Compound & Symmetry & Method & Result & expt. \\
\hline
KSrAsO4·8H2O & I41md & DFT (r2SCAN) & minimum H–O interatomic distance 0.98 Å; minimum As–O interatomic distance 1.70 Å; minimum Sr–O interatomic distance 2.62 Å; minimum K–O interatomic distance 2.77 Å & - \\
zinc-blende InP & F-43m & B3LYP & electronic dielectric constant 9.81; frequency of the softest optical mode at the Brillouin-zone center 288 1/cm; highest phonon frequency at Γ with the non-analytical term correction 332 1/cm & electronic permittivity 9.61 (zincblende, from oscillator fit, infrared reflectance) \\